Simulation summary

1. Sm2Co7B3 (No. 191): DFT (r2SCAN) hull distance 56 meV atom⁻¹, mass density 8.78 g/cm³, total magnetic moment μ_tot excluding 4f electrons 5.54 μB per formula unit
2. K4OF2 (No. 55): DFT (r2SCAN) hull distance 32 meV atom⁻¹, atomisation energy per atom 3.28 eV per atom, mass density 2.42 g/cm³
3. Cs5AgO2Te (No. 123): r2SCAN+rVV10 hull distance 24 meV atom⁻¹, atomisation energy per atom 2.85 eV per atom, mass density 4.52 g/cm³, E_form (SOC) -1.155 eV per atom
4. titanium(III) phosphate (TiPO4) (No. 15): r2SCAN+U hull distance 49 meV atom⁻¹, mass density 3.20 g/cm³
5. SrRhCuH6 (No. 149): DFT (r2SCAN) hull distance 63 meV atom⁻¹, atomisation energy per atom 3.14 eV per atom, mass density 4.64 g/cm³
6. MgSeF6 (No. 14): DFT (r2SCAN) hull distance 129 meV atom⁻¹, atomisation energy per atom 3.62 eV per atom, mass density 3.41 g/cm³
7. Na2PaU2S6 (No. 12): r2SCAN+rVV10 hull distance 76 meV atom⁻¹, atomisation energy per atom 5.34 eV per atom, mass density 5.64 g/cm³, E_form (SOC) -1.732 eV per atom
8. Cs6Au3H2Br (C2/m): r2SCAN+rVV10 hull distance 82 meV atom⁻¹, atomisation energy per atom 2.38 eV per atom, mass density 4.94 g/cm³, E_form (SOC) -0.490 eV per atom
9. Rb3UI2Cl6 (No. 12): r2SCAN+U hull distance 86 meV atom⁻¹, mass density 3.33 g/cm³
10. ZnRhF7 (No. 74): DFT (r2SCAN) hull distance 0.0 meV atom⁻¹, atomisation energy per atom 3.35 eV per atom, mass density 3.82 g/cm³
11. CsCuVCl6 (No. 5): r2SCAN+U+rVV10 hull distance 50 meV atom⁻¹, mass density 2.92 g/cm³
12. La3Cr2AmV2O12 (No. 3): r2SCAN+U hull distance 31 meV atom⁻¹, mass density 7.44 g/cm³, E_form (SOC) -3.131 eV per atom
13. RbNiRuCl6 (No. 149): r2SCAN+U+rVV10 hull distance 50 meV atom⁻¹, mass density 3.15 g/cm³
14. Cs8Au2S3 (Cmmm): r2SCAN+rVV10 hull distance 81 meV atom⁻¹, atomisation energy per atom 2.68 eV per atom, mass density 4.48 g/cm³, E_form (SOC) -0.885 eV per atom
15. IrTe8I5 (No. 2): r2SCAN+rVV10 hull distance 5 meV atom⁻¹, atomisation energy per atom 2.66 eV per atom, mass density 6.11 g/cm³, E_form (SOC) -0.156 eV per atom
16. CrZrSnO6 (No. 102): r2SCAN+U hull distance 109 meV atom⁻¹, mass density 5.76 g/cm³, E_form (SOC) -2.517 eV per atom
17. K2NaSbCl6 (No. 14): r2SCAN+rVV10 hull distance 14 meV atom⁻¹, atomisation energy per atom 3.17 eV per atom, mass density 2.63 g/cm³, E_form (SOC) -1.800 eV per atom
18. NaGe3As3 (No. 26): r2SCAN+rVV10 hull distance 0.0 meV atom⁻¹, atomisation energy per atom 3.42 eV per atom, mass density 4.57 g/cm³
19. Cd2P3I (C2/c): DFT (r2SCAN) hull distance 4 meV atom⁻¹, atomisation energy per atom 2.59 eV per atom, mass density 5.08 g/cm³, E_form (SOC) -0.326 eV per atom
20. C12H8MnN6O5 (P-1): r2SCAN+rVV10 hull distance 229 meV atom⁻¹, atomisation energy per atom 5.27 eV per atom, mass density 1.96 g/cm³
21. thallium hexachloroosmate (Tl2OsCl6) (No. 139): r2SCAN+rVV10 hull distance 0.0 meV atom⁻¹, atomisation energy per atom 3.36 eV per atom, mass density 5.93 g/cm³, E_form (SOC) -0.962 eV per atom
22. Cs3AuF6 (No. 128): DFT (r2SCAN) hull distance 15 meV atom⁻¹, atomisation energy per atom 3.38 eV per atom, mass density 5.23 g/cm³, E_form (SOC) -2.319 eV per atom
23. LiPtCl4 (No. 15): r2SCAN+rVV10 hull distance 68 meV atom⁻¹, atomisation energy per atom 3.28 eV per atom, mass density 4.48 g/cm³, E_form (SOC) -1.114 eV per atom
24. ZnMnSe2 (No. 156): DFT (r2SCAN) hull distance 15 meV atom⁻¹, atomisation energy per atom 3.32 eV per atom, mass density 4.83 g/cm³ [observed: Zn0.5Mn0.5Se (alloy, wurtzite, P63mc): density 4.7869 g/cm³ (X-ray density, X-ray diffraction)]
25. Y2Cu2O5 (No. 62): DFT (r2SCAN) hull distance 47 meV atom⁻¹, atomisation energy per atom 5.81 eV per atom, mass density 5.17 g/cm³
26. SrAlIO6 (No. 163): DFT (r2SCAN) hull distance 0.0 meV atom⁻¹, atomisation energy per atom 4.59 eV per atom, mass density 4.71 g/cm³, E_form (SOC) -1.950 eV per atom
27. PbErCuS3 (No. 63): DFT (r2SCAN) (remark: 4f levels left out) hull distance 0.0 meV atom⁻¹, mass density 6.93 g/cm³, E_form (SOC) -1.270 eV per atom [observed: PbErCuS3 (orthorhombic): density 6.9 g/cm³ (calculated from X-ray cell)]
28. SrYBS4 (No. 11): DFT (r2SCAN) hull distance 35 meV atom⁻¹, atomisation energy per atom 5.16 eV per atom, mass density 3.57 g/cm³
29. C16H12CoN2O4 (Cc): r2SCAN+rVV10 hull distance 224 meV atom⁻¹, atomisation energy per atom 5.28 eV per atom, mass density 1.60 g/cm³
30. NaMn2VF8 (Cmmm): r2SCAN+U hull distance 11 meV atom⁻¹, mass density 3.59 g/cm³
31. K2Y2TiS6 (No. 12): r2SCAN+rVV10 hull distance 48 meV atom⁻¹, atomisation energy per atom 5.05 eV per atom, mass density 2.92 g/cm³
32. KSr2UO5 (No. 71): r2SCAN+U hull distance 50 meV atom⁻¹, mass density 5.48 g/cm³